ZrTi$_{3}$O$_{8}$ (space group P1, triclinic); SevenNet-l3i5+D3(BJ) (machine-learned potential); unit cell volume (12 atoms): 125.5 Å³
NaMgZnAlS$_{4}$ (space group P-42c, tetragonal); r2SCAN; unit cell volume: 349.9 Å³; number of formula units Z: 2
VRu$_{3}$ (space group P6$_{3}$/mmc, hexagonal); r2SCAN; unit cell volume: 107.5 Å³; number of atoms in the cell: 8
Ge4SSe2Te (space group Cm); rev-vdW-DF2; unit cell volume: 771.9 Å³; number of formula units Z: 4; volume per atom: 24.12 Å³
Mg₂CrRuO₆ (space group R3); r2SCAN+U; unit cell volume (hexagonal axes): 301.8 Å³; number of atoms in the cell: 30
NbRe$_{2}$ (space group P-3m1, trigonal); r2SCAN; unit cell volume (Z = 1): 47.04 Å³
LaNiSb$_{3}$ (space group I4mm, tetragonal); r2SCAN; unit cell volume (10 atoms): 258.0 Å³
UO2Cl2 (space group R-3m); r2SCAN+D3(BJ); unit cell volume (hexagonal axes): 293.9 Å³; number of atoms in the cell: 15; volume per atom: 19.60 Å³
Ruddlesden-Popper Sr3Fe2O6 (space group I4/mmm); PBE+U; unit cell volume: 313.7 Å³; number of atoms in the cell: 22
RhSi$_{2}$ (space group Fm-3m, cubic); PET-OMAD-S (machine-learned potential); unit cell volume: 178.8 Å³; number of atoms in the cell: 12
Cd$_{2}$STe (space group P3m1, trigonal); Stillinger-Weber (force field); unit cell volume: 116.5 Å³; number of atoms in the cell: 4; volume per atom: 29.13 Å³
Ge2SiN4 (space group Fd-3m); LDA; unit cell volume: 511.3 Å³; number of formula units Z: 8; volume per atom: 9.130 Å³
InWO$_{4}$ (space group Cmmm, orthorhombic); r2SCAN+U; unit cell volume (12 atoms): 145.3 Å³; volume per atom: 12.11 Å³
HfTi$_{2}$SiC$_{4}$ (space group P3m1, trigonal); LDA; unit cell volume (8 atoms): 100.6 Å³; volume per atom: 12.57 Å³
Cs$_{4}$NaCe$_{3}$Se$_{8}$ (space group R-3m, rhombohedral); r2SCAN+rVV10; unit cell volume (hexagonal axes): 1615 Å³; number of formula units Z: 3
Cu$_{5}$NiMn$_{6}$O$_{16}$ (space group C222$_{1}$, orthorhombic); r2SCAN+U; unit cell volume (112 atoms): 1139 Å³; volume per atom: 10.17 Å³
Hf$_{3}$HgB$_{4}$Bi (space group P3m1, trigonal); r2SCAN; unit cell volume: 131.8 Å³; number of formula units Z: 1
AlIn$_{3}$NP$_{2}$As (space group Pm, monoclinic); GFN1-xTB (tight binding); unit cell volume: 177.8 Å³; number of formula units Z: 1
GeSi$_{7}$ (space group Pmm2, orthorhombic); rSCAN; unit cell volume: 163.5 Å³; number of formula units Z: 1
Y4BiTe2Se (space group P2/m); r2SCAN+rVV10; unit cell volume: 225.8 Å³; number of atoms in the cell: 8
In$_{2}$PSb (space group R3m, rhombohedral); PBE; unit cell volume (hexagonal axes): 375.5 Å³; number of atoms in the cell: 12
Fe$_{8}$CuNi$_{3}$ (space group P-3m1, trigonal); PBEsol; unit cell volume: 133.7 Å³; number of atoms in the cell: 12; volume per atom: 11.14 Å³
γ′-Ni3Al (space group Pm-3m); PBE; unit cell volume: 45.36 Å³; number of atoms in the cell: 4
PrPtSn (space group P-62m, hexagonal); PBE; unit cell volume (Z = 3): 209.4 Å³; volume per atom: 23.27 Å³
CsVOBr4 (space group C2); PET-OMAD-S (machine-learned potential); unit cell volume (Z = 2): 425.2 Å³; volume per atom: 30.37 Å³
AlB3N4 (space group C2/m); vdW-DF2; unit cell volume: 348.6 Å³; number of atoms in the cell: 32
Na2Cd3SnO6 (space group Fddd); r2SCAN; unit cell volume (Z = 8): 1204 Å³; volume per atom: 12.54 Å³
B11 TiAu (space group P4/nmm); r2SCAN; unit cell volume (4 atoms): 67.47 Å³
Ag$_{16}$In$_{15}$AsSe$_{16}$S$_{16}$ (space group C2, monoclinic); r2SCAN; unit cell volume: 3354 Å³; number of formula units Z: 2; volume per atom: 26.20 Å³
AgCuZnSiTe$_{3}$Se (space group P1, triclinic); LDA; unit cell volume (Z = 1): 205.2 Å³
CsNbMoTcS$_{3}$ (space group P2$_{1}$/m, monoclinic); r2SCAN+rVV10; unit cell volume (Z = 2): 329.8 Å³; volume per atom: 23.56 Å³
La$_{5}$Rh$_{4}$Si$_{10}$ (space group P4/mbm, tetragonal); r2SCAN; unit cell volume (38 atoms): 745.6 Å³